VMn2 (space group #139) | DFT (PBEsol) | elastic Debye temperature θD 585.4 K
HfSi3C4 (space group #38) | DFT (PBEsol) | elastic Debye temperature θD 592.8 K | mh* (harmonic average over directions) 1.422 m₀